Simulation summary

[r2SCAN meta-GGA] Pd2In2Sn (Pmmn): reflectance at a wavelength of 450 nm = 63 %, reflectance at a wavelength of 550 nm = 61 %, reflectance at a wavelength of 633 nm = 65 %, reflectance at a wavelength of 650 nm = 65 %
[r²SCAN+rVV10] In4Bi3As (P-43m), (100) surface: surface energy γ = 0.5 J/m2
[r²SCAN+U] ordered Ba₀.₂₅Sr₀.₇₅CoO₃ (P1): elastic constant C24 = -0.6 GPa, elastic constant C25 = -3.5 GPa, elastic constant C26 = 0.9 GPa, elastic constant C34 = 0.3 GPa, elastic constant C35 = 0.4 GPa, elastic constant C36 = -0.3 GPa
[r²SCAN+U] FeSrTeO₆ (P3̄1c): energy above hull (E_hull) = 18 meV per atom, mass density = 4.92 g/cm^3, E_form (SOC) = -1.821 eV atom⁻¹
[r2SCAN meta-GGA] PtLu₂ (Pnma): electron occupation of the 5d subshell per lutetium atom = 2.1, lutetium 5d band centre (filled states only, Fermi level at zero) = -2.26 eV, electron occupation of the 4f subshell per lutetium atom = 14, lutetium 4f band centre (filled states only, Fermi level at zero) = -4.98 eV, electron occupation of the 5d subshell per platinum atom = 8.9, platinum 5d band centre (filled states only, Fermi level at zero) = -3.75 eV
[r²SCAN+rVV10 with HSE06 band edges] C2/c MgGeO3(110) on Pbam Ca2SnO4(111): VBO (MgGeO₃ − Ca₂SnO₄) = -0.0506 eV, CBO (MgGeO₃ − Ca₂SnO₄) = 0.0603 eV
[r²SCAN+SOC] K2SiSeS2 (C2/m): spin splitting of the valence band = 0.00 meV, valence-band spin-splitting strength αv = 0.00 eV Å, spin splitting of the conduction band = 0.00 meV, spin-splitting coefficient α for conduction electrons = 0.00 eV Å
[r2SCAN meta-GGA] Co2MnAl (Fm-3m): one-dimensional r.m.s. amplitude of vibration of cobalt atoms at 0 K = 0.038 angstrom, one-dimensional r.m.s. amplitude of vibration of manganese atoms at 0 K = 0.037 angstrom, one-dimensional r.m.s. amplitude of vibration of aluminum atoms at 0 K = 0.046 angstrom
[r2SCAN meta-GGA] Sr₂CN₂ICl (Cm): electron occupation of the 2p subshell per carbon atom = 1.9, carbon 2p band centre (filled states only, valence band top at zero) = -4.26 eV, electron occupation of the 2p subshell per nitrogen atom = 4.1, nitrogen 2p band centre (filled states only, valence band top at zero) = -2.44 eV, electron occupation of the 5p subshell per iodine atom = 5.7, iodine 5p band centre (filled states only, valence band top at zero) = -1.23 eV
[r2SCAN meta-GGA] KSn2(AsO4)3 (R-3c): electron occupation of the 4s subshell per arsenic atom = 0.5, arsenic 4s band centre (filled states only, valence band top at zero) = -8.62 eV, electron occupation of the 4p subshell per arsenic atom = 1.2, arsenic 4p band centre (filled states only, valence band top at zero) = -4.57 eV, electron occupation of the 2p subshell per oxygen atom = 5.0, oxygen 2p band centre (filled states only, valence band top at zero) = -2.19 eV
[r2SCAN meta-GGA] Ba2HfTiO6 (Fm-3m): elastic constant C11 = 323 GPa, elastic constant C12 = 103 GPa, elastic constant C44 = 113 GPa
[DFT (PBEsol)] GaAlHgSe₂ (C2/m): hole effective mass mh* harmonically averaged over directions = 0.321 m0, Hill-averaged shear modulus GH = 10.11 GPa, Young's modulus (Voigt–Reuss–Hill average) = 25.98 GPa, frequency of the highest optical mode at Γ in the computed cell = 394.9 cm⁻¹, enthalpy of mixing ΔH_mix from the C2/m end members HgGa₂Se₂ and HgAl₂Se₂ = -12.64 meV per atom, Voigt-Reuss-Hill Poisson ratio ν_VRH = 0.285
[r²SCAN+rVV10 and r²SCAN] Mg₂P₂Se₆ (R3̄): position of the strongest Raman peak = 221 cm⁻¹, percent of the area under the Raman spectrum due to the strongest band = 45, scattering efficiency of the most intense Raman band = 3500 ×10⁻⁹ per cm per sr, summed Raman efficiency ΣS_i (all peaks) = 7700 ×10⁻⁹ per cm per sr, average high-frequency dielectric constant ε∞ = 6.04
[HSE06 hybrid DFT] PtPd3 (Pm-3m), on the lattice of PtNi3: computed band gap Eg = 0.0 eV
[r2SCAN meta-GGA] InPt₉Pd₂ (P4/mmm): reflectance at a wavelength of 450 nm = 65 %, reflectance at a wavelength of 550 nm = 73 %, reflectance at a wavelength of 633 nm = 77 %, reflectance at a wavelength of 650 nm = 77 %
[HSE06 hybrid DFT] C14H19NO5S (P21): computed band gap Eg = 5.6 eV